Calculated properties

* CuZr3C [Cmcm, No. 63]: r2SCAN meta-GGA modulus of elasticity in shear 68.3 GPa, Young's modulus of elasticity 176 GPa, Poisson ratio 0.29, volumetric mass density 6.75 g/cm³, bulk modulus under hydrostatic loading 137 GPa, elastic anisotropy (universal index) 0.27
* FeIn2S4 [I-4], -1.5% biaxial strain in the (110) plane: PBEsol+DMFT largest long-lived d-shell local moment in the paramagnetic state 3.408 μB, instantaneous d-shell moment (maximum over sites) 3.475 μB
* AuScBa2O4 [P4/mmm, No. 123]: r2SCAN meta-GGA theoretical band gap 2.22 eV
* GaRhCrTi [F-43m, No. 216]: r2SCAN meta-GGA CIELAB lightness L* 77, CIELAB red-green coordinate a* 2, yellowness (b*) 2, chroma C* 2